With r2SCAN, we obtain for MgIrAgIn (F-43m) a cell volume (Z = 4) of 272.8 Å³.